Computed values

At the DFT-r2SCAN level, a neutral O monovacancy in LiNi<sub>7</sub>Mo<sub>8</sub>O<sub>32</sub> (C2, No. 5) shows a change in total supercell magnetisation on introducing a vacancy of 1.51 Bohr magnetons.
At the r2SCAN+rVV10 level, trigonal Te (10-10) grown on trigonal TiS<sub>2</sub> (0001) shows an ideal work of separation of 0.306 J/m2, a shortest nearest-neighbor distance across the interface of 3.19 Å and an interface dipole of -1.09 eV.
At the r2SCAN+rVV10 level, Rb<sub>2</sub>ScPuS<sub>4</sub> (P2/m, No. 10) shows a conduction-band effective mass along b of 5.6 mₑ and a conduction-band effective mass along a of 9.4 mₑ.
At the r2SCAN+rVV10 level, anti-ThCr2Si2-type Gd<sub>2</sub>BiO<sub>2</sub> (001) grown on orthorhombic Bi<sub>2</sub>SiO<sub>5</sub> (100) (remark: this method failed a lab check: work of separation) shows an ideal work of separation of 3.18 J/m2.